formula & symmetry & functional & result \\
\hline
Y₆AsPSe₄ & C2/m & N12 & unit cell volume (24 atoms) 545.9 Å³; volume per atom 22.74 Å³ \\
Hf₃Ir₆Zn₂Ga & Immm & HSEsol & unit cell volume (24 atoms) 363.1 Å³; volume per atom 15.13 Å³ \\
Hf₃MoAl₂N₂ & P3m1 & GGA-PBEsol & unit cell volume 118.2 Å³; number of formula units Z 1 \\
Ti₂TaP & Cmcm & N12 & unit cell volume 237.7 Å³; number of formula units Z 4; volume per atom 14.85 Å³ \\